Computed values

BaLaCrTiO6 (Pmma) by hybrid DFT (HSE06) -> largest absolute integrated magnetization in any Cr atomic sphere 2.37 μ_B
tetragonal CdSnP2(110)/tetragonal CdGeAs2(110) by r2SCAN+rVV10 -> interfacial work of separation 1.55 J/m2, min. cross-interface atomic distance 2.33 Å, potential energy step across the interfacial dipole layer 0.08 eV
tetragonal YSi2(001)/rhombohedral BaTiO3(11-20) by r2SCAN+rVV10 -> smallest cross-interface atomic separation 1.69 Å, dipole potential step across the interface 0.94 eV
ordered Ga0.75Al0.25N (Pm, monoclinic), Si_Al, growth conditions most conducive to defect formation by r2SCAN with HSE06 band edges -> E_form at the VBM (q = +1) -2.22 eV, E_form at the VBM (q = 0) 1.46 eV
ordered WSe0.5S1.5 (Pm, monoclinic) by r2SCAN+rVV10 -> mean Bader charge on tungsten atoms 1.38 e, mean Bader charge on selenium atoms -0.52 e, mean Bader charge on sulfur atoms -0.75 e
CaLaAgTe3 (P21/m, monoclinic), N_Te, Wyckoff position 2e at (0.58, 0.25, 0.34) by hybrid DFT (HSE06) -> transition level ε(-/+) measured from the VBM 0.24 eV, transition level ε(-/+) measured down from the CBM 1.01 eV
NiInGa (F-43m, cubic) by DFT (r2SCAN) -> B0 104 GPa
non-crystalline Si17C62H21 (mass density 2.788 g cm⁻³) by r2SCAN+rVV10 (remark: a learned potential made the glass; the glass is under strong stress) -> cv (harmonic, 100 K) 0.144 J/(g K), cv (harmonic, 150 K) 0.298 J/(g K), cv (harmonic, 200 K) 0.459 J/(g K), cv (harmonic, 250 K) 0.616 J/(g K), cv (harmonic, 300 K) 0.764 J/(g K), cv (harmonic, 400 K) 1.02 J/(g K)
La5MgIr3O16 (P-1) by DFT (r2SCAN) -> formation energy relative to the convex hull 0.0 meV per atom, E_coh per atom 6.05 eV/atom, calculated density 8.05 g/cm³, cohesive energy per atom with spin-orbit coupling (SOC) 5.94 eV/atom
α-Al2O3 (R-3c), La on Al's site next to Si on Al's site by hybrid DFT (HSE06) (remark: some electrons of La_Al–Si_Al(-3) may be the host's own) -> metastable transition level ε(3-/2-) measured from the VBM 7.37 eV, metastable transition level ε(3-/2-) measured down from the CBM 0.74 eV
SrVMoO6 (P1, triclinic) by r2SCAN+U and HSE06 -> largest squared electromechanical coupling factor for thickness-shear vibration 3.2 %, highest e31,f under substrate clamping 0.72 C/m², maximum piezoelectric energy-harvesting figure of merit (FOM) 2.5 GPa
Zn5Ge (C2/m) by PET-OMat-S (machine-learned potential) -> lowest zone-center optical phonon frequency (negative if imaginary) 54.29 1/cm